Simulation summary

Mn2PdZn (P4/mmm) / rVV10 / unit cell volume (4 atoms): 58.42 Å³
LaMoN3 (P2_1/m) / PET-OMAD-S (machine-learned potential) / unit cell volume (10 atoms): 168.8 Å³ / volume per atom: 16.88 Å³
TiMnCo3Ge (P3m1) / DFT-r2SCAN / unit cell volume (Z = 1): 72.48 Å³
TmMn5Ga7 (Imm2) / DFT-PBE / unit cell volume: 387.1 Å³ / number of formula units Z: 2 / volume per atom: 14.89 Å³
NH4Se2Br3 (C2) / DFT-r2SCAN / unit cell volume (20 atoms): 497.8 Å³
KFe4B4 (P42/n) / DFT-r2SCAN / unit cell volume (Z = 2): 199.3 Å³
Mg2Cd3SSe4 (R3m) / DFT-r2SCAN / unit cell volume (hexagonal axes): 812.2 Å³ / number of formula units Z: 3
TaNb2Se5 (Cmcm) / r2SCAN+rVV10 / unit cell volume: 1319 Å³ / number of formula units Z: 8